## Nb$_{8}$Rh (I4/mmm)
r2SCAN+D3(BJ) results
volume of the unit cell (Z = 2): 309.0 Å³